BaTa2O3(AsO4)2 in R-3m, rhombohedral by r2SCAN meta-GGA -> heat of formation -2.44 eV atom⁻¹
RuP2 in Fm-3m, cubic by r2SCAN meta-GGA -> heat of formation -0.20 eV atom⁻¹
NiRu2Al in F-43m, cubic by DFT-LDA -> heat of formation -0.07 eV atom⁻¹
CaMg2As2 in P-3m1, trigonal by HSE06+D3 -> heat of formation -1.12 eV atom⁻¹
TbBS3 in Pna21, orthorhombic by r2SCAN meta-GGA -> heat of formation -1.44 eV atom⁻¹
ThCoH3 in Cmcm, orthorhombic by DFT (PBEsol) -> heat of formation -0.47 eV atom⁻¹
Rb2BaO2 in P-3m1 by r²SCAN+rVV10 -> heat of formation -1.76 eV atom⁻¹
S2O2Cl5 in R3 by r²SCAN+rVV10 -> heat of formation -0.55 eV atom⁻¹
CsCuSCl5 in C2/c, monoclinic by r²SCAN+rVV10 -> heat of formation -0.98 eV atom⁻¹
MAX-phase Ti2CGe by AM05 -> heat of formation -0.89 eV atom⁻¹
SrPbF6 in R-3, rhombohedral by r²SCAN+rVV10 -> heat of formation -2.93 eV atom⁻¹
VNbN2 in P-6m2 by PET-OMat-S (machine-learned potential) -> heat of formation -1.12 eV atom⁻¹
shandite Ni3Sn2S2 by PW91 (remark: doubtful: it includes the strain energy of another functional's geometry) -> heat of formation -0.38 eV atom⁻¹
Na3SnSb3Te7 in R3 by r²SCAN+rVV10 -> heat of formation -0.50 eV atom⁻¹
EuCN2 in R-3m, rhombohedral by r²SCAN+rVV10 -> heat of formation -0.97 eV atom⁻¹
Al2CF2 in R3m, rhombohedral by r²SCAN+D4 -> heat of formation -1.80 eV atom⁻¹
Li2CoAlS4 in P2/c by r2SCAN meta-GGA -> heat of formation -1.13 eV atom⁻¹
Zn2NiGeO5 in Cm, monoclinic by r2SCAN meta-GGA -> heat of formation -1.50 eV atom⁻¹
marcasite FeS2 in Pnnm by r2SCAN meta-GGA -> heat of formation -0.52 eV atom⁻¹; vs expt.: formation enthalpy = -169.45 kJ/mol, or -0.58541 eV/atom (marcasite, 298.15 K)
SrZrCl6 in P-31c by r2SCAN meta-GGA -> heat of formation -2.37 eV atom⁻¹
NH4HPCl3 in P21, monoclinic by r²SCAN+D4 -> heat of formation -0.63 eV atom⁻¹
Rb2LuInBr6 in P21/c, monoclinic by r²SCAN+rVV10 -> heat of formation -1.79 eV atom⁻¹
MnAlSi in P4/nmm by r2SCAN meta-GGA -> heat of formation -0.32 eV atom⁻¹
Sr3Be2P2F4 in I4/mmm, tetragonal by r2SCAN meta-GGA -> heat of formation -2.69 eV atom⁻¹
Mg3Si2Te6 in P-31c by r²SCAN+rVV10 -> heat of formation -0.62 eV atom⁻¹
Gd4Ru3Pd in Im-3m, cubic by r2SCAN meta-GGA -> heat of formation -0.39 eV atom⁻¹
ZrTa2C3 in P-3m1, trigonal by DFT-LDA (remark: doubtful: it includes the strain energy of another functional's geometry) -> heat of formation -0.80 eV atom⁻¹
NaTaN2 in R-3m by r²SCAN+rVV10 -> heat of formation -1.16 eV atom⁻¹
K2NiF4-type Sr2FeO4 by r²SCAN+U -> heat of formation -2.52 eV atom⁻¹
Cs2PdBr4Cl2 in I4/mmm, tetragonal by r²SCAN+rVV10 -> heat of formation -1.30 eV atom⁻¹
MgPdCuBe in P4/nmm by DFT (PBEsol) -> heat of formation -0.35 eV atom⁻¹
K8Ni2Mo3O16 in P1, triclinic by r²SCAN+U -> heat of formation -1.90 eV atom⁻¹